Calculated properties

Within rVV10, an I_Te center in Sb2Se2Te in R-3m (substituted fraction x = 1/7) is found to have a theoretical HOMO-LUMO gap of 0.000 eV.

IrCoHf in Imma was studied in DFT-r2SCAN, where its magnetization M equals 0.6 μ_B/atom.

Within r2SCAN+rVV10, C16H12F4N2 in P2_1/c is found to have a hole effective mass at 6° from the c axis of 1.0 m_0 and a hole effective mass at 6° from the a* axis of 13 m_0.

FeBiCa2O6 in C2/m was studied in DFT-r2SCAN, where its asymptotic Curie temperature equals -366 K.

SiLaOxNy glass (Si:La = 65:35, O:N = 35:65) was studied in r2SCAN+rVV10 (remark: a learned potential made the glass; this method failed its lab check; its conductivities tend to be low), where its kAF (T = 300 K) equals 0.720 W/mK and its thermal diffusivity α at 300 K equals 0.367 mm²/s.

Holes in LiTcO4·3H2O in P63mc was studied in r2SCAN+SOC (remark: The holes are so heavy that they may hop rather than move in bands, which the calculation assumes), where its Seebeck coefficient at 600 K and a carrier concentration of 1e+18 cm⁻³ equals 856 uV/K, its Seebeck coefficient at 600 K and a carrier concentration of 1e+19 cm⁻³ equals 658 uV/K, its Seebeck coefficient at 600 K and a carrier concentration of 1e+20 cm⁻³ equals 460 uV/K and its Seebeck coefficient at 600 K and a carrier concentration of 1e+21 cm⁻³ equals 264 uV/K.

Os2ErSi2 in I4/mmm was studied in DFT-r2SCAN, where its density of states at the Fermi energy including spin-orbit interaction equals 0.53 per eV per atom.

Within PBEsol+DMFT, GaNiInF6 in P312 is found to have a largest persistent d-electron local moment in the paramagnet of 1.938 μ_B and a largest unscreened (instantaneous) d-shell local moment of 1.953 μ_B.

SnInCsBr6 in P312 was studied in r2SCAN+rVV10, where its average Bader volume of Cs equals 40.1 Å³, its average Bader volume of In equals 15.2 Å³, its average Bader volume of Sn equals 23.9 Å³ and its average Bader volume of Br equals 41.2 Å³.

Pt3Ta2S8 in Pbam was studied in DFT-r2SCAN, where its phonon free energy Fph(50 K) equals 44 meV per atom, its phonon free energy Fph(100 K) equals 41 meV per atom, its phonon free energy Fph(200 K) equals 26 meV per atom, its phonon free energy Fph(298 K) equals 2 meV per atom, its phonon free energy Fph(600 K) equals -111 meV per atom and its phonon free energy Fph(1000 K) equals -321 meV per atom.

LiBr(100) (Fm-3m)/La2TiO5(100) (Pnma) was studied in r2SCAN+rVV10 with HSE06 band edges, where its band offset VBM(LiBr) − VBM(La2TiO5) equals 0.02 eV and its band offset CBM(LiBr) − CBM(La2TiO5) equals 1.06 eV.

Within DFT-r2SCAN, ordered NiGe0.25Si0.75 in P2_1/m is found to have a bulk modulus of 172 GPa.

Within SOGGA11, a Bi_Te center (site 1 of 2) in PtSnS3Te in Cm (substituted fraction x = 1/4) is found to have an average DOS within approximately ±0.4 eV of the Fermi level of 0.197 states/eV per atom.

Within DFT-r2SCAN, the 99Ru Mössbauer effect in Ru2LaSiC in Cmcm is found to have a Ru isomer shift δ (vs. Ru metal) of -0.16 mm/s, a Ru Mössbauer quadrupole coupling constant e²qQ of -0.56 mm/s, a principal EFG component Vzz at the Ru site of -7.20 ×10²¹ V/m² and an EFG asymmetry parameter η at the Ru site of 0.52.

Within MACE-MPA-0 (machine-learned potential), Mn3Cr2V in P4/mmm is found to have a formation energy from the elements of -0.1 eV per atom.

Within DFT-r2SCAN, the (01-12) surface of Ti4Co3 in R-3 is found to have a surface energy of 2.2 J/m².

rock-salt LaSe in Fm-3m was studied in optB86b-vdW, where its cell length a equals 6.065 angstrom. Measurements on LaSe (Fm-3m) find a = 6.06 Å (rock-salt).

SbRh3 in Pm-3m (+1.2% (001) biaxial strain) was studied in DFT (LDA), where its average DOS within approximately ±0.2 eV of the Fermi level equals 0.618 states/eV per atom, its average electron speed at the Fermi level equals 3.206 10⁵ m/s, its elastic strain energy equals 4.439 meV per atom and its direction-averaged in-plane stress σip (positive for tension) equals 3.852 GPa.

Within r2SCAN+rVV10 with HSE06 band edges, ZnO(10-10) (P6_3mc)/HfZrO4(101) (P-1) [baddeleyite (-101)] is found to have a band offset VBM(ZnO) − VBM(HfZrO4) of 0.266 eV and a band offset CBM(ZnO) − CBM(HfZrO4) of -2.58 eV.

An In_Cd center in CdCON2H4Cl2 in P-1 was studied in DD-RSH-CAM, where its (+1/−1) transition level above the valence band equals 4.95 eV and its (+1/−1) transition level below the conduction band equals 2.41 eV.

A Te_O center in LiRb5O2Te in P4/mmm was studied in r2SCAN+rVV10 with HSE06 band edges, where its ZPL position for electron capture by a center of charge +1 equals 1.35 eV, its Franck-Condon shift dFC for capture of an electron by a center of charge +1 equals 0.65 eV, its mean phonon energy Eph for capture of an electron by the +1 charge state equals 25 meV and its emission bandwidth at 300 K for electron capture by a center of charge +1 equals 0.45 eV.

Ca7Sb3N2 in Cmmm was studied in DFT-r2SCAN, where its average volume per atom equals 24 Å3/atom.

ZnTlRbF6 in P312 was studied in DFT-r2SCAN, where its dNN(Zn–F) equals 2.04 angstrom, its dNN(Tl–F) equals 2.18 angstrom and its dNN(Rb–F) equals 2.83 angstrom.

P-type carriers in MgBF5 in C2/c was studied in r2SCAN+SOC (remark: The holes are so heavy that they may hop rather than move in bands, which the calculation assumes), where its Seebeck coefficient at 600 K and a carrier concentration of 1e+18 cm⁻³ equals 893 uV/K, its Seebeck coefficient at 600 K and a carrier concentration of 1e+19 cm⁻³ equals 694 uV/K, its Seebeck coefficient at 600 K and a carrier concentration of 1e+20 cm⁻³ equals 496 uV/K and its Seebeck coefficient at 600 K and a carrier concentration of 1e+21 cm⁻³ equals 297 uV/K.